L12 ZrPt3 (space group Pm-3m), (110) slab, outermost layer half a layer of ZrPt, subsurface 2 Pt
functional: r2SCAN meta-GGA
tensile surface stress averaged over directions: 3.0 N/m

tetragonal ZnBeO2 (space group I-42d), (110) slab, outermost layer O, subsurface ZnBe
functional: r2SCAN meta-GGA
tensile surface stress averaged over directions: -0.1 N/m

TlAlI4 (space group P21/c), (100) surface, ending in 2 I over Tl
functional: r2SCAN+rVV10
tensile surface stress averaged over directions: 0.2 N/m

cubic Si (space group Ia-3), (100) slab, outermost layer Si, subsurface Si
functional: r2SCAN meta-GGA
tensile surface stress averaged over directions: -0.2 N/m

Co3CdN (space group Pm-3m), (110) surface, ending in half a plane of Co over CoCdN
functional: r2SCAN meta-GGA
tensile surface stress averaged over directions: 1.1 N/m

SrMo6S8 (space group R-3), (11-20) surface, ending in S over S
functional: r2SCAN meta-GGA
tensile surface stress averaged over directions: 0.5 N/m

Mn2SnS4 (space group Cmmm), (010) surface, ending in half a plane of SnS2 over Mn2S2
functional: r2SCAN meta-GGA
tensile surface stress averaged over directions: 1.3 N/m

rhombohedral Zr3ON (space group R-3), (0001) slab, outermost layer O, subsurface 3 Zr
functional: r2SCAN meta-GGA
tensile surface stress averaged over directions: 0.5 N/m

rhombohedral NiCu (space group R-3m), (0001) slab, outermost layer Cu, subsurface Ni
functional: r2SCAN meta-GGA
tensile surface stress averaged over directions: 2.0 N/m

MgNi2Sb (space group Fm-3m), (110) surface, ending in MgNi2Sb over MgNi2Sb
functional: r2SCAN meta-GGA
tensile surface stress averaged over directions: 2.6 N/m

orthorhombic RuB2, (010) slab, outermost layer half a layer of Ru, subsurface B
functional: r2SCAN meta-GGA
tensile surface stress averaged over directions: 1.3 N/m

Ho2Pd2In (space group P4/mbm), (100) surface, ending in half a plane of In over Pd
functional: r2SCAN meta-GGA
tensile surface stress averaged over directions: 0.7 N/m

tetragonal Hf5AlSn2 (space group I4/mcm), (101) slab, outermost layer Hf, subsurface Sn
functional: r2SCAN meta-GGA
tensile surface stress averaged over directions: 1.4 N/m

cubic AgCr2Te4 (space group Fd-3m), (111) slab, outermost layer half a layer of Cr, subsurface Ag
functional: r2SCAN+rVV10
tensile surface stress averaged over directions: 0.6 N/m

monoclinic Mg2V4O9 (space group C2/c), (110) slab, outermost layer half a layer of Mg2O3, subsurface V2O3
functional: r2SCAN meta-GGA
tensile surface stress averaged over directions: -0.4 N/m

orthorhombic IrIn2 (space group Fddd), (010) slab, outermost layer In, subsurface Ir2In2
functional: r2SCAN meta-GGA
tensile surface stress averaged over directions: 1.2 N/m

tetragonal BaAl2Si2 (space group I4/mmm), (101) slab, outermost layer Si, subsurface Al
functional: r2SCAN meta-GGA
tensile surface stress averaged over directions: -0.1 N/m

IrSbP (space group P21/c), (100) surface, ending in Sb over Ir
functional: r2SCAN meta-GGA
tensile surface stress averaged over directions: 1.6 N/m

tetragonal La5Si4 (space group P41212), (100) slab, outermost layer Si, subsurface LaSi
functional: r2SCAN meta-GGA
tensile surface stress averaged over directions: 1.0 N/m

MgTaCoIr (space group F-43m), (100) surface, ending in half a plane of CoIr over MgTa
functional: r2SCAN meta-GGA
tensile surface stress averaged over directions: 1.5 N/m

orthorhombic TiRhSi (space group Pnma), (101) slab, outermost layer TiSi, subsurface Ti
functional: r2SCAN meta-GGA
tensile surface stress averaged over directions: 1.3 N/m

antifluorite Mg2Si, (111) slab, outermost layer Mg, subsurface Si
functional: r2SCAN meta-GGA
tensile surface stress averaged over directions: 0.6 N/m

LN-type ZnTiO3, (11-20) slab, outermost layer half a layer of O, subsurface half a layer of O and O
functional: r2SCAN meta-GGA
tensile surface stress averaged over directions: 3.7 N/m

monoclinic Tb2Al3Si2 (space group C2/m), (001) slab, outermost layer half a layer of Al, subsurface Al and Tb
functional: r2SCAN meta-GGA
tensile surface stress averaged over directions: 0.2 N/m